Simulation summary

Crystal  Space group  System  Theory  Formation energy [eV atom⁻¹]
Y₂Ni₂Cu₂ZnCd  Pc, no. 7  2:2 superlattice  r2SCAN meta-GGA  -0.25